We ran r2SCAN+rVV10 on a (0001) slab of TiP$_2$O$_6$F$_2$ in No. 147 (terminated by F over P) and found that its cleavage energy E$_{cl}$ is 14.9 meV/Å² and its direction-averaged surface stress (tensile positive) is 0.2 N/m.